Crystal; Symmetry; Case; Method; Vacuum work function [eV]
Ca6InO8; Fm-3m; (111) surface, ending in half a plane of Ca over O; r2SCAN; 2.10
Cu6Sn5; C2/c; (100) surface; r2SCAN; 4.53